Simulation summary

[r2SCAN] EuMg2As2 in P-3m1: volume of the conventional unit cell = 121.1 Å³, number of formula units Z = 1, volume per atom = 24.22 Å³
[PBEsol] PtAl2SnO6 in R3: volume of the conventional unit cell (hexagonal axes, 30 atoms) = 313.1 Å³
[PET-OMAD-S (machine-learned potential)] ZrTa2C3 in Immm: volume of the conventional unit cell = 137.2 Å³, number of formula units Z = 2
[r²SCAN+D3(BJ)-ATM] KCdClBr2 in P21/m: volume of the conventional unit cell = 300.4 Å³, number of atoms in the cell = 10